Calculated properties

CuSe2Br (P21/c, No. 14) was studied in r2SCAN+rVV10, where its S_vib(50 K) equals 28.4 J/(mol K), its S_vib(100 K) equals 68.4 J/(mol K), its S_vib(200 K) equals 126.0 J/(mol K), its S_vib(298 K) equals 163.6 J/(mol K), its S_vib(600 K) equals 231.6 J/(mol K) and its S_vib(1000 K) equals 282.4 J/(mol K). Within r2SCAN+U, TiTa3O6 (R-3) is found to have a S_vib(50 K) of 9 J/(mol K), a S_vib(100 K) of 40 J/(mol K), a S_vib(200 K) of 117 J/(mol K), a S_vib(298 K) of 186 J/(mol K), a S_vib(600 K) of 337 J/(mol K) and a S_vib(1000 K) of 458 J/(mol K). In the lab, Sr2TiO4 (I4/mmm) shows a standard entropy of 163.72 J/(mol K) (298 K). Within r²SCAN, Ruddlesden-Popper Sr2TiO4 is found to have a S_vib(50 K) of 9.8 J/(mol K), a S_vib(100 K) of 41.3 J/(mol K), a S_vib(200 K) of 107.1 J/(mol K), a S_vib(298 K) of 159.6 J/(mol K), a S_vib(600 K) of 268.8 J/(mol K) and a S_vib(1000 K) of 354.9 J/(mol K). Within r²SCAN, CoMn2Ti2S8 (C2/m, No. 12) is found to have a S_vib(50 K) of 25 J/(mol K), a S_vib(100 K) of 98 J/(mol K), a S_vib(200 K) of 246 J/(mol K), a S_vib(298 K) of 358 J/(mol K), a S_vib(600 K) of 572 J/(mol K) and a S_vib(1000 K) of 736 J/(mol K). Within r²SCAN, RbBe2PH2 (Cmcm, No. 63) is found to have a S_vib(50 K) of 15.0 J/(mol K), a S_vib(100 K) of 37.8 J/(mol K), a S_vib(200 K) of 74.4 J/(mol K), a S_vib(298 K) of 105.6 J/(mol K), a S_vib(600 K) of 178.8 J/(mol K) and a S_vib(1000 K) of 244.8 J/(mol K). Within r²SCAN, Ca3P3N7 (P2/c, No. 13) is found to have a S_vib(50 K) of 13 J/(mol K), a S_vib(100 K) of 51 J/(mol K), a S_vib(200 K) of 134 J/(mol K), a S_vib(298 K) of 208 J/(mol K), a S_vib(600 K) of 381 J/(mol K) and a S_vib(1000 K) of 530 J/(mol K). Rh2UO6 (P42/mnm, No. 136) was studied in r²SCAN, where its S_vib(50 K) equals 9.0 J/(mol K), its S_vib(100 K) equals 36.9 J/(mol K), its S_vib(200 K) equals 104.4 J/(mol K), its S_vib(298 K) equals 164.7 J/(mol K), its S_vib(600 K) equals 297.9 J/(mol K) and its S_vib(1000 K) equals 406.8 J/(mol K). Within r²SCAN, Zr2Ga (I4/mcm, No. 140) is found to have a S_vib(50 K) of 9.0 J/(mol K), a S_vib(100 K) of 34.5 J/(mol K), a S_vib(200 K) of 76.5 J/(mol K), a S_vib(298 K) of 104.4 J/(mol K), a S_vib(600 K) of 155.4 J/(mol K) and a S_vib(1000 K) of 193.5 J/(mol K). Within r²SCAN, Ti5VC6 (C2/m) is found to have a S_vib(50 K) of 2 J/(mol K), a S_vib(100 K) of 19 J/(mol K), a S_vib(200 K) of 83 J/(mol K), a S_vib(298 K) of 154 J/(mol K), a S_vib(600 K) of 322 J/(mol K) and a S_vib(1000 K) of 466 J/(mol K). Within r²SCAN, Sr5O(PO4)3 (P63/m) is found to have a S_vib(50 K) of 40 J/(mol K), a S_vib(100 K) of 136 J/(mol K), a S_vib(200 K) of 313 J/(mol K), a S_vib(298 K) of 449 J/(mol K), a S_vib(600 K) of 748 J/(mol K) and a S_vib(1000 K) of 995 J/(mol K). ordered Mg0.2Zn0.8Te (P3m1, No. 156) was studied in r2SCAN+rVV10, where its S_vib(50 K) equals 14.0 J/(mol K), its S_vib(100 K) equals 33.8 J/(mol K), its S_vib(200 K) equals 62.6 J/(mol K), its S_vib(298 K) equals 81.2 J/(mol K), its S_vib(600 K) equals 115.2 J/(mol K) and its S_vib(1000 K) equals 140.6 J/(mol K). Ba2HfVO6 (I4/mmm) was studied in r2SCAN+U, where its S_vib(50 K) equals 15 J/(mol K), its S_vib(100 K) equals 60 J/(mol K), its S_vib(200 K) equals 153 J/(mol K), its S_vib(298 K) equals 228 J/(mol K), its S_vib(600 K) equals 384 J/(mol K) and its S_vib(1000 K) equals 507 J/(mol K). L10-ordered FeAu was studied in r²SCAN, where its S_vib(50 K) equals 11.0 J/(mol K), its S_vib(100 K) equals 31.0 J/(mol K), its S_vib(200 K) equals 60.2 J/(mol K), its S_vib(298 K) equals 79.0 J/(mol K), its S_vib(600 K) equals 113.2 J/(mol K) and its S_vib(1000 K) equals 138.6 J/(mol K). Sr2ZnPtO6 (R-3) was studied in r²SCAN, where its S_vib(50 K) equals 23 J/(mol K), its S_vib(100 K) equals 76 J/(mol K), its S_vib(200 K) equals 176 J/(mol K), its S_vib(298 K) equals 253 J/(mol K), its S_vib(600 K) equals 410 J/(mol K) and its S_vib(1000 K) equals 533 J/(mol K). Y5AgSe8 (F-43m, No. 216) was studied in r2SCAN+rVV10, where its S_vib(50 K) equals 84 J/(mol K), its S_vib(100 K) equals 220 J/(mol K), its S_vib(200 K) equals 423 J/(mol K), its S_vib(298 K) equals 553 J/(mol K), its S_vib(600 K) equals 792 J/(mol K) and its S_vib(1000 K) equals 970 J/(mol K). Within r²SCAN, G-phase Nb6Co16Si7 is found to have a S_vib(50 K) of 26 J/(mol K), a S_vib(100 K) of 154 J/(mol K), a S_vib(200 K) of 455 J/(mol K), a S_vib(298 K) of 693 J/(mol K), a S_vib(600 K) of 1163 J/(mol K) and a S_vib(1000 K) of 1525 J/(mol K).